- HfPbGeSiO8 (P2): DFT-PBEsol volume of the conventional unit cell 127.7 Å³, number of atoms in the cell 12
- FeZrI4Br2 (C2/m): r²SCAN+U volume of the unit cell (32 atoms) 1412 Å³, volume per atom 44.11 Å³
- Al2 Mg2 O5 (Ima2, #46): DFT-r2SCAN unit-cell volume (36 atoms) 348.0 Å³
- Pb1 Sn1 Ti6 (F4$_{1}$32, #210): DFT-PBEsol conventional cell volume (64 atoms) 1128 Å³
- K2 O10 Pb1 Si4 (P-1, #2): DFT-r2SCAN unit cell volume 519.5 Å³, number of formula units Z 2
- ordered Mg$_{0.5}$Hg$_{0.5}$S (R-3m, #166): DFT-PBEsol unit cell volume (hexagonal axes, 12 atoms) 286.0 Å³
- HfZr4C2N3 (R-3m): SevenNet-0 (machine-learned potential) unit-cell volume (hexagonal axes, 30 atoms) 376.1 Å³
- F6 Pb1 Rb2 Tl1 (C2, #5): DFT-r2SCAN unit cell volume (Z = 2) 406.6 Å³
- ordered Cd$_{0.125}$Zn$_{0.875}$Te (R3m, #160): DFT-r2SCAN conventional cell volume (hexagonal axes) 1409 Å³, number of atoms in the cell 48
- Sc2V2O7 (Fd-3m): DFT-HSE06 volume of the conventional unit cell (Z = 8) 902.9 Å³
- Ag4 P1 Sb1 Sr1 (R3m, #160): DFT-PBEsol unit cell volume (hexagonal axes) 437.1 Å³, number of formula units Z 3
- Y2Pt2Te (P-6m2): DFT-r2SCAN unit-cell volume (Z = 1) 129.0 Å³, volume per atom 25.81 Å³